## Pd3Co in P63/mmc
r2SCAN meta-GGA results
unit-cell volume: 113.7 Å³
number of atoms in the cell: 8
volume per atom: 14.22 Å³

## Ag3PS4 in Pmn21
HSE06 hybrid DFT results
unit-cell volume (16 atoms): 351.8 Å³

## ScZnAlO4 in R3m
rigid-ion Morse (force field) results
unit-cell volume (hexagonal axes, Z = 3): 242.8 Å³

## Eu2IrPd in Fm-3m
r2SCAN meta-GGA results
unit-cell volume: 351.8 Å³
number of atoms in the cell: 16

## Cd2HgZnS4 in Pmm2
r2SCAN meta-GGA results
unit cell volume (8 atoms): 191.4 Å³

## cubic PbZrO3 in Pm-3m
MACE-MPA-0+D3(BJ) (machine-learned potential) results
unit cell volume: 73.29 Å³
number of atoms in the cell: 5

## MgZnO2 in R3m
MACE-MPA-0+D3(BJ) (machine-learned potential) results
unit-cell volume (hexagonal axes): 144.1 Å³
number of formula units Z: 3

## CaGe2 in P-3m1
r2SCAN meta-GGA results
unit cell volume: 283.9 Å³
number of formula units Z: 4

## Ga5P4Sb in Imm2
GFN1-xTB (tight binding) results
unit cell volume: 471.9 Å³
number of formula units Z: 2
volume per atom: 23.60 Å³

## BiSb3Si2O10 in P1
GGA-PBEsol results
cell volume V: 217.3 Å³
number of atoms in the cell: 16

## Co4Si in I4/m
PET-OMat-S (machine-learned potential) results
unit-cell volume: 106.6 Å³
number of formula units Z: 2

## HfZrNb2O8 in P2/m
PET-OMAD-S (machine-learned potential) results
unit cell volume: 124.7 Å³
number of formula units Z: 1